SrMgCu10 in Pmmm by r2SCAN, from the optical spectrum → free-carrier plasma frequency ωp 5.52 eV